First-principles data

## W(NH3)O3 (P1)
r2SCAN+rVV10 results
unit-cell volume (Z = 2): 150.9 Å³

## YbTc2O8 (P-3m1)
r2SCAN+rVV10 results
unit-cell volume (11 atoms): 163.2 Å³
volume per atom: 14.84 Å³

## ScPd6Ga2 (C2/m)
r2SCAN results
unit-cell volume (18 atoms): 275.6 Å³

## Pt₄AuCu₅ (P4/mmm)
EAM (force field) results
unit-cell volume (10 atoms): 131.1 Å³

## In₄Se₃ (R3̄m)
rev-vdW-DF2 results
unit-cell volume (hexagonal axes): 558.6 Å³
number of formula units Z: 3

## Ca₂NbO₄ (I4/mmm)
LDA results
unit-cell volume (Z = 2): 181.6 Å³

## MgCdSe₂ (P4/mmm)
vdW-DF3-opt2 results
unit-cell volume: 86.78 Å³
number of formula units Z: 1
volume per atom: 21.69 Å³

## AcGe (Cmcm)
r2SCAN results
unit-cell volume: 487.2 Å³
number of formula units Z: 8

## ScInAl2N4 (Pm)
PET-OMat-S (machine-learned potential) results
unit-cell volume: 101.8 Å³
number of atoms in the cell: 8

## VTaN2 (P-3m1)
PBEsol results
unit-cell volume (Z = 1): 38.51 Å³

## CaAuAs (P6₃mc)
PET-OMAD-S (machine-learned potential) results
unit-cell volume (Z = 2): 130.5 Å³
volume per atom: 21.75 Å³

## LiSnBi (F-43m)
PBEsol results
unit-cell volume (Z = 4): 369.8 Å³
volume per atom: 30.81 Å³

## Sb₂O₅ (C2/c)
r2SCANh results
unit-cell volume (28 atoms): 318.9 Å³
volume per atom: 11.39 Å³

## ScAlN2 (C2/m)
MACE-MPA-0 (machine-learned potential) results
unit-cell volume (16 atoms): 161.8 Å³

## MoNi₉As₂ (P4/mmm)
r2SCAN results
unit-cell volume (12 atoms): 136.9 Å³
volume per atom: 11.41 Å³

## Mg2PbSiAs4 (I-4)
PBEsol results
unit-cell volume (Z = 2): 417.0 Å³

## Al₂B₄N₃As₃ (Amm2)
r2SCAN+D3(BJ) results
unit-cell volume: 347.3 Å³
number of formula units Z: 2
volume per atom: 14.47 Å³

## InAlO₃ (R32)
LDA results
unit-cell volume (hexagonal axes): 311.2 Å³
number of formula units Z: 6
volume per atom: 10.37 Å³

## Hg₄SeS₃ (Amm2)
PBEsol results
unit-cell volume: 441.2 Å³
number of formula units Z: 2

## CaMnSiO₅ (C2/c)
r2SCAN results
unit-cell volume: 346.2 Å³
number of atoms in the cell: 32
volume per atom: 10.82 Å³

## Zr₈Bi (Cmcm)
r2SCAN results
unit-cell volume: 842.4 Å³
number of formula units Z: 4

## Ag3VTe4 (P-43m)
LAK results
unit-cell volume: 286.6 Å³
number of formula units Z: 1

## HfNbNi₂ (Pmmn)
r2SCAN results
unit-cell volume: 121.8 Å³
number of atoms in the cell: 8
volume per atom: 15.22 Å³

## Zr₄Cr₃Mn₅ (P6₃/mmc)
PBE results
unit-cell volume: 353.8 Å³
number of formula units Z: 2

## CaCrO3 (Pnma)
PBEsol results
remark: not the ground state
unit-cell volume (20 atoms): 205.4 Å³

## Mg2ZnCu3 (R-3m)
HSE06 results
unit-cell volume (hexagonal axes): 270.1 Å³
number of atoms in the cell: 18

## LaAu₂InO₄ (P1̄)
r2SCAN results
unit-cell volume (48 atoms): 776.6 Å³

## Be₃Zn₂Se₅ (R3m)
PBEsol results
unit-cell volume (hexagonal axes): 571.5 Å³
number of formula units Z: 3

## Ca₅Si₄B₃₀ (Amm2)
r2SCAN results
unit-cell volume (156 atoms): 1782 Å³

## In₃Ag₂Co₂Sb₃ (P3m1)
HSE06 results
unit-cell volume: 212.4 Å³
number of atoms in the cell: 10

## ScInGaAlO6 (R3)
HSE06 results
remark: doubtful: the cell isn't fully relaxed
unit-cell volume (hexagonal axes): 309.1 Å³
number of atoms in the cell: 30

## LiCoO₂ (P4/mmm)
PET-OMat-S (machine-learned potential) results
unit-cell volume (Z = 1): 34.13 Å³